Calculated properties

| formula | symmetry | case | method | result |
|---|---|---|---|---|
| K2ZnGeO4 | No. 29 | - | DFT-r2SCAN | nearest neighbours (Ge–O) 1.76 Å; nearest neighbours (Zn–O) 1.94 Å; nearest neighbours (K–O) 2.61 Å |
| zircon-type YbVO4 | - | at T = 600 K | DFT-r2SCAN | lattice thermal conductivity (a) 2.4 W/(m K); lattice thermal conductivity (b) 2.4 W/(m K); lattice thermal conductivity (c) 3.1 W/(m K) |